Calculated properties

HfMoTi2S8 (space group P3m1) by r2SCAN+rVV10 → average DOS within approximately ±0.4 eV of the Fermi level 0.265 states/eV per atom
ZrPt6Si4 (space group P-6m2) by r2SCAN (remark: doubtful: the average over energy may be far from the value at the Fermi level itself, and can even change the other way) → average DOS within approximately ±0.4 eV of the Fermi level 0.319 states/eV per atom